r²SCAN with HSE06 band edges run on BaMg3N4Ti (space group Cm), barium monovacancy (V_Ba), in the growth environment that most promotes this defect finished: ΔE_f(q = -1) with the Fermi energy at the VBM = 4.87 eV, ΔE_f(q = -2) with the Fermi energy at the VBM = 5.78 eV
HSE06@PBE run on GeO8Sn2Zn2 (space group C2/m), (100) surface, 10.4 Å slab finished: surface EA = 5.0 eV